{"formula": "CaNi2Ge2", "sg": "I4/mmm", "xc": "r2SCAN", "lightness (L*)": 68, "a* value": 5, "CIELAB b*": -3, "C* (CIELAB color)": 6}